| compound | theory | remark | result |
|---|---|---|---|
| InAs/Ga0.6875Al0.3125Sb heterojunction, strained to InAs (001) | HSE06 + spin-orbit coupling | - | electron barrier from the first layer into the second 1.200 eV; hole barrier from the first layer into the second -0.504 eV; computed first layer's gap 0.300 eV; computed second layer's gap 0.996 eV |
| In0.125Al0.875As0.0625P0.125Sb0.8125/In0.0625Ga0.9375P0.0625Sb0.9375 heterojunction, strained to GaSb (001) | HSE06 + spin-orbit coupling | - | electron barrier from the first layer into the second -0.419 eV; hole barrier from the first layer into the second -0.457 eV; computed first layer's gap 1.355 eV; computed second layer's gap 0.479 eV |
| Mg0.25Zn0.75Se/ZnTe0.375S0.625 heterojunction, strained to GaAs (001) | HSE06 + spin-orbit coupling | - | electron barrier from the first layer into the second 0.122 eV; hole barrier from the first layer into the second -0.635 eV; computed first layer's gap 2.543 eV; computed second layer's gap 2.030 eV |
| β-Ga1.75In0.25O3/β-Al1.25In0.25Ga0.5O3 heterojunction, strained to β-Ga2O3 (−201) | a dielectric-dependent hybrid + spin-orbit coupling | - | electron barrier from the first layer into the second 0.794 eV; computed first layer's gap 4.871 eV; computed second layer's gap 5.958 eV |
| Ba0.5Pb0.5Zr0.5Ge0.5O3/Y0.5La0.5InO3 heterojunction, strained to Y0.5La0.5InO3 (001) | a dielectric-dependent hybrid + spin-orbit coupling | this method failed a lab check: barrier for electrons | electron barrier from the first layer into the second 0.081 eV |
| In0.875Ga0.125As/In0.3125Al0.6875As0.5625Sb0.4375 on In0.375Al0.625As(001) | HSE06 + spin-orbit coupling | - | electron barrier from the first layer into the second 1.07 eV; hole barrier from the first layer into the second -0.152 eV; computed first layer's gap 0.376 eV; computed second layer's gap 1.29 eV |
| InAs/AlP0.125Sb0.875 on Al0.8125Ga0.1875Sb(001) | HSE06 + spin-orbit coupling | - | electron barrier from the first layer into the second 1.254 eV; hole barrier from the first layer into the second -0.118 eV; computed first layer's gap 0.193 eV; computed second layer's gap 1.329 eV |
| GaP0.3125As0.6875/Ga0.875In0.125As heterojunction, strained to GaAs (001) | HSE06 + spin-orbit coupling | - | electron barrier from the first layer into the second -0.316 eV; hole barrier from the first layer into the second -0.145 eV; computed first layer's gap 1.55 eV; computed second layer's gap 1.09 eV |
| In0.0625Al0.3125Ga0.625N/GaN on GaN(0001) | HSE06 + spin-orbit coupling | - | electron barrier from the first layer into the second -0.165 eV; computed first layer's gap 3.471 eV; computed second layer's gap 3.223 eV |
| AlAs/In0.3125Ga0.6875As0.125P0.875 heterojunction, strained to GaAs (001) | HSE06 + spin-orbit coupling | - | electron barrier from the first layer into the second 0.074 eV; hole barrier from the first layer into the second -0.203 eV; computed first layer's gap 1.971 eV; computed second layer's gap 1.842 eV |
| GaAs0.9375P0.0625/In0.4375Ga0.5625P on GaAs(110) | HSE06 + spin-orbit coupling | - | electron barrier from the first layer into the second 0.148 eV; hole barrier from the first layer into the second 0.445 eV; computed first layer's gap 1.349 eV; computed second layer's gap 1.942 eV |
| Mg0.3125Zn0.6875O/ZnO on ZnO(10−10) | HSE06 + spin-orbit coupling | - | electron barrier from the first layer into the second -0.402 eV; computed first layer's gap 3.125 eV; computed second layer's gap 2.471 eV |
| Al0.1875Ga0.8125P0.5Sb0.5/ZnSe0.625S0.375 heterojunction, strained to Ge (110) | HSE06 + spin-orbit coupling | this method failed a lab check: barrier for electrons | electron barrier from the first layer into the second -0.078 eV |
| Ga0.0625Al0.9375N/Ga0.375Al0.625N heterojunction, strained to AlN (0001) | HSE06 + spin-orbit coupling | - | electron barrier from the first layer into the second -0.502 eV; computed first layer's gap 5.474 eV; computed second layer's gap 4.692 eV |
| In0.9375Al0.0625As0.875Sb0.125/In0.3125Al0.6875As0.5625Sb0.4375 heterojunction, strained to GaSb (001) | HSE06 + spin-orbit coupling | - | electron barrier from the first layer into the second 0.942 eV; hole barrier from the first layer into the second -0.00640 eV; computed first layer's gap 0.250 eV; computed second layer's gap 1.19 eV |
| In0.375Al0.4375Ga0.1875As/In0.625Al0.375P0.5Sb0.5 on InP(110) | HSE06 + spin-orbit coupling | - | electron barrier from the first layer into the second 0.369 eV; hole barrier from the first layer into the second -0.442 eV; computed first layer's gap 1.24 eV; computed second layer's gap 1.17 eV |
| PbSnO3/Bi0.5La0.5ScO3 heterojunction, strained to Bi0.5La0.5ScO3 (001) | a dielectric-dependent hybrid + spin-orbit coupling | this method failed a lab check: barrier for electrons | electron barrier from the first layer into the second 0.936 eV |
| InP0.5625As0.4375/In0.625Al0.375As0.625P0.375 heterojunction, strained to InP (001) | HSE06 + spin-orbit coupling | - | electron barrier from the first layer into the second 0.411 eV; hole barrier from the first layer into the second 0.164 eV; computed first layer's gap 0.896 eV; computed second layer's gap 1.472 eV |
| InAs/AlAs heterojunction, strained to In0.482Al0.518As (110) | HSE06 + spin-orbit coupling | - | electron barrier from the first layer into the second 0.838 eV; hole barrier from the first layer into the second 0.610 eV; computed first layer's gap 0.372 eV; computed second layer's gap 1.82 eV |
| Al0.1875Ga0.8125As/GaAs0.8125P0.1875 on GaAs(001) | HSE06 + spin-orbit coupling | - | electron barrier from the first layer into the second -0.0243 eV; hole barrier from the first layer into the second -0.0503 eV; computed first layer's gap 1.53 eV; computed second layer's gap 1.46 eV |
| GaAs/Ga0.1875Al0.8125As heterojunction, strained to GaAs (001) | HSE06 + spin-orbit coupling | - | electron barrier from the first layer into the second 0.189 eV; hole barrier from the first layer into the second 0.474 eV; computed first layer's gap 1.30 eV; computed second layer's gap 1.97 eV |
| GaAs/Ga0.9375In0.0625P heterojunction, strained to GaAs (001) | HSE06 + spin-orbit coupling | - | electron barrier from the first layer into the second 0.075 eV; hole barrier from the first layer into the second 0.290 eV; computed first layer's gap 1.304 eV; computed second layer's gap 1.669 eV |
| YSc0.25In0.75O3/Ba0.5Sr0.5TiO3 on Sr0.5Pb0.5TiO3(001) | a dielectric-dependent hybrid + spin-orbit coupling | this method failed a lab check: barrier for electrons | electron barrier from the first layer into the second -1.99 eV |
| BiScO3/LaScO3 heterojunction, strained to LaScO3 (001) | a dielectric-dependent hybrid + spin-orbit coupling | this method failed a lab check: barrier for electrons | electron barrier from the first layer into the second 1.83 eV |